Calculated properties

crystal  space group  system  functional  remark  electron band mass [m_e]
BAlN<sub>2</sub>  P3m1, No. 156  -  GLLB-SC  -  0.48
CdCl2-type cadmium bromide  -  [11-20] axis strained by +4.5%, remaining dimensions unchanged  PBE+D3(BJ)  -  0.28
SnPb<sub>4</sub>SSe<sub>4</sub>  C2/m, No. 12  -  optB88-vdW  doubtful  0.13
TaNb<sub>2</sub>VO<sub>10</sub>  Pm, No. 6  -1% uniaxial deformation along [010]  PBEsol  -  1.66
Ga<sub>4</sub>NAs<sub>3</sub>  I-42m, No. 121  -  r2SCAN  doubtful: the gap is so narrow that the bands may be inverted  0.03
ScInAlN3  P3m1  -  PW91  -  0.54
MgGa<sub>2</sub>SiN<sub>4</sub>  I-42m, No. 121  -  r2SCAN  -  0.29
Mg2SiO4  Fd-3m  +2.4% uniaxial strain along [001], other dimensions held  WC  -  0.37